NpOCl2 in Immm / r2SCAN+rVV10 / O-site Vzz 2.84 ×10²¹ V/m² / η of the EFG at O 0.45 / absolute value of the nuclear quadrupole coupling constant of oxygen 1.76 MHz / highest ν_NQR(O) 0.508 MHz / Cl-site Vzz -6.33 ×10²¹ V/m² / η of the EFG at Cl 0.50
Pd3AgGa2 in P4/mmm, no. 123 / DFT-r2SCAN / Ag-site Vzz -1.71 ×10²¹ V/m² / η of the EFG at Ag 0.00 / Ga-site Vzz -0.76 ×10²¹ V/m² / η of the EFG at Ga 0.00 / absolute value of the nuclear quadrupole coupling constant of gallium 3.15 MHz / highest ν_NQR(Ga) 1.58 MHz
TlNbO(P2O7) in P21/c / DFT-r2SCAN / Tl-site Vzz -11.2 ×10²¹ V/m² / η of the EFG at Tl 0.37 / Nb-site Vzz -7.34 ×10²¹ V/m² / η of the EFG at Nb 0.33 / absolute value of the nuclear quadrupole coupling constant of niobium 56.8 MHz / highest ν_NQR(Nb) 9.38 MHz
NbMoB3 in Cmcm, no. 63 / DFT-r2SCAN / Nb-site Vzz 4.02 ×10²¹ V/m² / η of the EFG at Nb 0.13 / absolute value of the nuclear quadrupole coupling constant of niobium 31.1 MHz / highest ν_NQR(Nb) 5.17 MHz / Mo-site Vzz 4.16 ×10²¹ V/m² / η of the EFG at Mo 0.74
Ti4Mn3Rh in Pmmm, no. 47 / DFT-r2SCAN / Rh-site Vzz 5.92 ×10²¹ V/m² / η of the EFG at Rh 0.03
GdZnIn in P6_3/mmc, no. 194 / DFT-r2SCAN / Gd-site Vzz -6.68 ×10²¹ V/m² / η of the EFG at Gd 0.00 / absolute value of the nuclear quadrupole coupling constant of gadolinium 205 MHz / highest ν_NQR(Gd) 103 MHz / Zn-site Vzz 5.16 ×10²¹ V/m² / η of the EFG at Zn 0.00
Y2CoAu in P4/mmm, no. 123 / DFT-r2SCAN / Y-site Vzz 0.65 ×10²¹ V/m² / η of the EFG at Y 0.00 / η of the EFG at Co 0.00
CuP2Se6 in C2/c, no. 15 / r2SCAN+rVV10 / Cu-site Vzz 2.74 ×10²¹ V/m² / η of the EFG at Cu 0.85 / absolute value of the nuclear quadrupole coupling constant of copper 14.6 MHz / highest ν_NQR(Cu) 8.10 MHz / P-site Vzz -2.52 ×10²¹ V/m² / η of the EFG at P 0.71